formula & space group & functional & volume of the unit cell [Å³] & number of formula units Z & volume per atom [Å³] \\
\hline
Ta3Ge2Sn & P3m1 & DFT-r2SCAN & 253.7 & 2 & 21.14 \\